Calculated properties

1. Ba₂VO₄ in P2₁/c: r²SCAN+U shifted to the HSE06 gap computed absorption edge offset above Eg 0.09 eV, direct absorption onset at α = 10 μm⁻¹ 5.89 eV, α at 589 nm (direct transitions only) 0.00 per μm, ideal solar cell efficiency for a 0.5 μm thick absorber with direct absorption only 7.0 %
2. Bi₂O₂Se in I4/mmm, at 2.5 GPa: HSE06 hybrid DFT computed band-gap energy 1.27 eV
3. KCO2N5 in P21/c: r2SCAN meta-GGA Fröhlich polaron constant α of conduction electrons 17.4, Fröhlich polaron coupling constant for holes 12.9, mean energy of the longitudinal polar phonons 22 meV
4. C₄H₁₀Cl₂N₁₀Zn in C2/c, +2.4% biaxial strain in the (001) plane: PET-MAD-S 1.6+D3(BJ) (machine-learned potential) E_strain 0.861 meV/atom, mean biaxial stress (tension positive) 0.499 GPa
5. cubic CaO (100)/trigonal SiO₂ (101̄1) heterojunction, lattice match 2: r²SCAN+rVV10 with HSE06 band edges Ev(CaO) - Ev(SiO₂) 1.44 eV, Ec(CaO) - Ec(SiO₂) -1.11 eV
6. 3R-CaGe₂: r2SCAN meta-GGA ħω_p 1.9 eV, root-mean-square Fermi velocity 0.44 ×10⁶ m/s, Allen–Dynes logarithmically averaged phonon energy 15 meV, ħω̄_2 18 meV, λ⟨ω²⟩ 43 meV², phonon energy ħω where cumulative λ(ω) reaches λ/2 14 meV
7. KAsOF4 in P21/c, electrons: HSE06 + SOC peak relaxation-time-normalized power factor at 300 K 3.7 ×10¹⁰ W/(m K² s), peak relaxation-time-normalized power factor at 600 K 9.5 ×10¹⁰ W/(m K² s), peak relaxation-time-normalized power factor at 900 K 15 ×10¹⁰ W/(m K² s)
8. Mg₄IrPt₃ in P4/mmm: r2SCAN meta-GGA worst-axis ρ0λ 18.9 ×10⁻¹⁶ Ω m²
9. TlCuSbTe3 in P21/m: r²SCAN+rVV10 number of electrons in occupied 6s states per Tl atom 1.9, thallium 6s band centre (filled states only, Fermi level at zero) -5.00 eV, number of electrons in occupied 6p states per Tl atom 1.2, number of electrons in occupied 3d states per Cu atom 9.8, copper 3d band centre (filled states only, Fermi level at zero) -2.48 eV, number of electrons in occupied 5s states per Sb atom 1.9
10. YSc₃O₆ in P2₁/m, Scᵢ defect: r²SCAN with HSE06 band edges (remark: further charges may be stable) unpaired electron number in the q = +3 state 0.00, unpaired electron number in the q = +2 state 1
11. MgLa₂GeO₆ in R3̄, -2% biaxial strain in the (0001) plane: HSE06+BSE (remark: doubtful) lowest direct exciton binding energy 0.553 eV, first bright exciton energy EX 5.649 eV, index of refraction at 589 nm (excitons included) 2.136
12. CaInF₅ in C2/c, Ca(In) defect: HSE06 hybrid DFT (remark: further charges may be stable) acceptor level (0/-1) above Ev 1.43 eV, acceptor level (0/-1) below Ec 5.94 eV